Simulation summary

Within DFT (r2SCAN), WSi2 on O-terminated diamond(001) is found to have an energy per unit interface area of -1.55 J/m^2.
Within DFT (r2SCAN), AlGaN₂(0001) with a NiB overlayer is found to have an energy per unit interface area of 1.27 J/m^2.
Within DFT (r2SCAN), GaN(0001) with a NiAs₂ overlayer is found to have an energy per unit interface area of 1.64 J/m^2.
CdTe(001) with a C₄₉-TiSi₂ overlayer was studied in DFT (r2SCAN), where its energy per unit interface area equals 0.65 J/m^2.
TiSi2 on Si(001), with segregated Ga was studied in DFT (r2SCAN), where its energy per unit interface area equals 1.48 J/m^2.
Si(100) with an YSi overlayer, with Pt segregated at the interface was studied in DFT (r2SCAN), where its energy per unit interface area equals 0.35 J/m^2.
AlGaSb₂(001) with a Rh₂Sb overlayer was studied in DFT (r2SCAN), where its energy per unit interface area equals 0.00 J/m^2.
InAlP₂(110) with a La₂Ni₃ overlayer was studied in DFT (r2SCAN), where its energy per unit interface area equals -2.23 J/m^2.